Simulation summary

Task: estimate the PET-MAD-S 1.6 (machine-learned potential) result for CaSnTe2 (P4/mmm).
Answer: conventional cell volume (4 atoms) 129.4 Å³

Task: estimate the DFT (PBEsol) result for InGa2N3 (Imm2).
Answer: conventional cell volume 151.4 Å³ and number of atoms in the cell 12